First-principles data

ThGa₂BeN₄ (P3₁21) by r2SCAN, of the electrons alone, at long wavelengths → birefringence 0.111, refractive index 2.635
Ga₂In₄P₃As₃ (P3m1) by LDA → lowest optical phonon at the zone centre (negative if imaginary) 31.90 cm⁻¹
Bi₂MnSr (I4/mmm) by r2SCAN+rVV10 → nearest neighbours (Mn–Bi) 2.85 Å, nearest neighbours (Bi–Bi) 3.21 Å, nearest neighbours (Sr–Bi) 3.50 Å
magnesium oxide (MgO), F on the O site neighboring F on the O site by HSE06 → binding energy (positive if they attract) (F_O(+1) + F_O(+1) → F_O–F_O(+2)) -0.45 eV, binding energy (positive if they attract) (F_O(+1) + F_O(+1) + 2 e⁻ → F_O–F_O(0)) 0.66 eV
Ba4YCuW2O12 (P4/mmm) by r²SCAN → electron density of states mass 1.6 m_e, effective density of conduction states at 300 K 4.9e+19 per cm³, distance to the next conduction band 0.70 eV, hole mass 1.7 m_e, hole density of states mass 5.0 m_e, effective density of valence states at 300 K 2.8e+20 per cm³
CuBaAs (P6₃/mmc) by r2SCAN+rVV10 → nearest neighbours (Cu–As) 2.49 Å, nearest neighbours (Ba–Cu) 3.39 Å
ScMgRuPd (P4mm) by r²SCAN → interband ε2 (3 eV) 13, interband ε2 (5 eV) 10
Hg₃Cd₂S₄Se (Imm2) by MACE-MPA-0 (machine-learned potential) → bulk modulus 47 GPa
FeAgF₄ (Pmna) by r2SCAN+U → energy above hull 28 meV/atom, density 4.91 g/cm³
Ga₄As₃P (P4̄3m), calculated at 600 K by r²SCAN → median free path (heat carriers) 150 nm, median speed (heat carriers) 2.8 km/s, median lifetime (heat carriers) 48 ps
thallium fluoroberyllate (Tl₂BeF₄) (Pnma) by r²SCAN → mean on site force constant (Tl) 32 N/m, mean on site force constant (Be) 289 N/m, mean on site force constant (F) 106 N/m
La₄SrSb₅ (Immm) by r2SCAN+rVV10 → reflectance (450 nm) 34 %, reflectance (550 nm) 29 %, reflectance (633 nm) 30 %, reflectance (650 nm) 30 %
Co₄B₆O₁₃ (I4̄3m) by r2SCAN+U → largest spin moment within a sphere 2.52 μB, mean spin splitting in the top 1 eV of filled states 0.041 eV, mean spin splitting in the bottom 1 eV of empty states 0.022 eV
Sb₂TeSe₄ (C2/m) by r2SCAN+D3(BJ) → energy of formation -0.1 eV/atom
Cd3Pt4Zn (I4/mmm) by HSE06 → lowest optical phonon at the zone centre (negative if imaginary) 69.98 cm⁻¹
Zn₆TiMg (P4/mmm) by r²SCAN → wavelength (dip in reflectance) 630 nm, reflectance (dip in reflectance) 56 %
NiCo (Pnma), (010) slab, 7.9 Å thick film by GGA-PBEsol → work function 5.2 eV
YFeNiP2 (I-4m2) by r²SCAN → volume 14 Å³/atom
CaMn₃C₄O₁₂ (R32) by r2SCAN+U (remark: has imaginary modes) → most imaginary phonon frequency -56 cm-1, highest phonon frequency 1583 cm-1, highest longitudinal phonon frequency at gamma 1577 cm-1
Rh₆Mo₅V (Immm) by r²SCAN → permittivity at 633 nm (ε1) -4.9, permittivity at 633 nm (ε2) 44
ZnBa₂TeO₆ (Fm3̄m), temperature: 300, bands: hse06, carriers: electrons, doping: 19 by phonons at Γ and the response to a field (r2SCAN) → static permittivity, as AMSET was given it 18.3, polar phonon's effective energy 50 meV
AgBaSbSe₃ (P2₁/m), (110) slab, 11.3 Å thick film by r²SCAN → calculated band gap 1.3 eV
Cd₃Ag₂Br₈ (R3̄m) by HSE06 → calculated least direct gap 3.06 eV, calculated band gap with spin-orbit coupling 2.97 eV
C₃₄H₃₀O₈ (P1̄) by r2SCAN+rVV10 → hole mass (along a) 1.4 m_e
BiTi₂Hf₂Sb (I4mm) by SevenNet-0 (machine-learned potential) → volume 21 Å³/atom
CsTlGeI4 (I4mm) by r2SCAN+rVV10 → field gradient Vzz (Ge) 0.42 ×10²¹ V/m², field gradient's asymmetry (Ge) 0.00, quadrupole coupling size (Ge) 1.97 MHz, highest NQR line (Ge) 0.329 MHz
TaCu₃S₂Te₂ (Cmm2), uniaxial strain ε = -3% along [010] by GGA-PBEsol (remark: without LO-TO splitting) → top optical phonon 402 cm-1
KBiSO₄Cl₂ (P2₁2₁2₁) by r2SCAN shifted to the HSE06 gap → onset of direct absorption at 1 per μm 5.40 eV, calculated onset above band gap 0.08 eV, onset of direct absorption at 10 per μm 5.50 eV, direct absorption at 589 nm 0.00 per μm, efficiency of an ideal solar cell 0.5 μm thick by direct absorption 0.0 %
Ga₂Ti₃C₂ (P3̄m1) by r²SCAN → shear modulus 67 GPa, Young's modulus 175 GPa
MgW2O6 (Pmn21) by r2SCAN+U → largest atomic moment 0.40 μB, magnetisation 0.00 T
HgYCsSe₃ (Cmcm) by r2SCAN+rVV10 → bulk modulus 28 GPa
trigonal Ta₂C(101̄0) on top of orthorhombic BiNbO₄(110) by r2SCAN+rVV10 with HSE06 band edges (remark: this method failed a lab check: a barrier's change between two metals on one substrate) → hole barrier 3.54 eV